{"compound": "hexagonal LaPt5", "space_group": "P6/mmm", "method": "GGA-PBEsol", "unit cell volume [Å³]": 110.4, "number of formula units Z": 1}
{"compound": "triclinic Ba4Fe4O11", "space_group": "P1", "method": "r²SCAN", "cell volume V [Å³]": 786.0, "number of atoms in the cell": 57}
{"compound": "SiCO4", "space_group": "C2221", "method": "GGA-PBE", "volume of the unit cell (24 atoms) [Å³]": 253.7}
{"compound": "cubic LiHfIrSi", "space_group": "F-43m", "method": "GGA-PBEsol", "volume of the unit cell [Å³]": 230.5, "number of formula units Z": 4}
{"compound": "orthorhombic Fe4Co", "space_group": "Fmmm", "method": "MACE-MPA-0 (machine-learned potential)", "unit cell volume (20 atoms) [Å³]": 235.4}
{"compound": "orthorhombic HfZrMoTiO8", "space_group": "P222", "method": "r²SCAN", "unit cell volume [Å³]": 127.2, "number of formula units Z": 1, "volume per atom [Å³]": 10.60}
{"compound": "L21 Co2CrSi", "method": "r²SCAN", "volume of the conventional unit cell [Å³]": 174.6, "number of atoms in the cell": 16}
{"compound": "Ag2CoPb", "space_group": "Fm-3m", "method": "PET-OMat-S (machine-learned potential)", "remark": "not the ground state", "volume of the unit cell [Å³]": 305.4, "number of atoms in the cell": 16}
{"compound": "monoclinic La4Y2Ge3Se3", "space_group": "C2/m", "method": "PET-OMat-S (machine-learned potential)", "unit cell volume [Å³]": 680.1, "number of atoms in the cell": 24}
{"compound": "Ca4AgTiN2", "space_group": "Amm2", "method": "r²SCAN", "unit cell volume [Å³]": 349.2, "number of atoms in the cell": 16}
{"compound": "rhombohedral HgZnS2", "space_group": "R3m", "method": "r²SCAN", "cell volume V (hexagonal axes) [Å³]": 271.3, "number of atoms in the cell": 12, "volume per atom [Å³]": 22.60}
{"compound": "orthorhombic Na2Mg2CTe", "space_group": "Pmm2", "method": "GGA-PBEsol", "cell volume (6 atoms) [Å³]": 143.5, "volume per atom [Å³]": 23.91}
{"compound": "rhombohedral V2Zn4O", "space_group": "R-3m", "method": "r²SCAN", "unit cell volume (hexagonal axes) [Å³]": 267.3, "number of atoms in the cell": 21}
{"compound": "rhombohedral Sc4Cu2GaAl", "space_group": "R-3m", "method": "r²SCAN", "unit cell volume (hexagonal axes) [Å³]": 436.3, "number of atoms in the cell": 24}
{"compound": "monoclinic CoNiGe2", "space_group": "P21/m", "method": "GGA-PBEsol", "conventional cell volume [Å³]": 100.3, "number of formula units Z": 2}
{"compound": "orthorhombic Ir2AgZn3", "space_group": "Cmmm", "method": "HSE", "volume of the unit cell [Å³]": 170.1, "number of formula units Z": 2}
{"compound": "cubic Hf2RuZn", "space_group": "Fm-3m", "method": "r2SCAN+D3(BJ)+SOC", "cell volume V [Å³]": 274.6, "number of atoms in the cell": 16}
{"compound": "cubic NbCoNi4", "space_group": "F-43m", "method": "r²SCAN", "cell volume V [Å³]": 282.2, "number of atoms in the cell": 24}
{"compound": "trigonal BaYIO6", "space_group": "P312", "method": "r²SCAN", "cell volume V (9 atoms) [Å³]": 151.7}
{"compound": "cubic Ti", "space_group": "Fm-3m", "method": "GGA-PBE", "unit cell volume (4 atoms) [Å³]": 69.47}
{"compound": "monoclinic In2NbO5", "space_group": "C2/c", "method": "r²SCAN", "volume of the conventional unit cell (64 atoms) [Å³]": 847.4}
{"compound": "tetragonal Nb21S8", "space_group": "I4/m", "method": "r2SCAN+rVV10", "volume of the unit cell [Å³]": 948.3, "number of atoms in the cell": 58}
{"compound": "La2ZnCu", "space_group": "Amm2", "method": "PET-OMat-S (machine-learned potential)", "unit-cell volume [Å³]": 207.6, "number of atoms in the cell": 8, "volume per atom [Å³]": 25.95}
{"compound": "tetragonal NiAl6", "space_group": "I4/mmm", "method": "MEAM (force field)", "unit cell volume [Å³]": 213.4, "number of atoms in the cell": 14}
{"compound": "rhombohedral Zn3InGaSe6", "space_group": "R3m", "method": "r2SCAN+D3(BJ)", "volume of the conventional unit cell (hexagonal axes, 33 atoms) [Å³]": 777.6}
{"compound": "monoclinic In4AlN3As2", "space_group": "Cm", "method": "GGA-PBEsol", "cell volume [Å³]": 367.2, "number of formula units Z": 2}
{"compound": "tetragonal SnSiO4", "space_group": "I-4", "method": "DFT-LDA", "volume of the unit cell [Å³]": 205.1, "number of atoms in the cell": 12}
{"compound": "orthorhombic SrLa", "space_group": "Pbcm", "method": "r²SCAN", "volume of the conventional unit cell (Z = 32) [Å³]": 3073, "volume per atom [Å³]": 48.01}
{"compound": "rhombohedral BaSrAs", "space_group": "R3m", "method": "vdW-DF-cx", "volume of the unit cell (hexagonal axes) [Å³]": 404.8, "number of atoms in the cell": 9, "volume per atom [Å³]": 44.98}
{"compound": "SbS2", "space_group": "C2/m", "method": "r2SCAN+D3(BJ)", "volume of the unit cell (24 atoms) [Å³]": 573.0, "volume per atom [Å³]": 23.88}
{"compound": "tetragonal CdZnSe2", "space_group": "P-4m2", "method": "r²SCAN", "unit cell volume (4 atoms) [Å³]": 102.6, "volume per atom [Å³]": 25.64}
{"compound": "cubic Na3InF6", "space_group": "Fm-3m", "method": "HSE", "unit cell volume (40 atoms) [Å³]": 608.4}